Calculated properties

compound & method & CBM of In$_{0.875}$Al$_{0.125}$As relative to Al$_{0.625}$Ga$_{0.375}$Sb [eV] & VBM of Al$_{0.625}$Ga$_{0.375}$Sb relative to In$_{0.875}$Al$_{0.125}$As [eV] & theoretical bandgap of Al$_{0.625}$Ga$_{0.375}$Sb [eV] & theoretical bandgap of In$_{0.875}$Al$_{0.125}$As [eV] \\
\hline
Al$_{0.625}$Ga$_{0.375}$Sb/In$_{0.875}$Al$_{0.125}$As interface on InAs(001) & HSE06 + spin-orbit coupling & -1.220 & 0.425 & 1.282 & 0.487 \\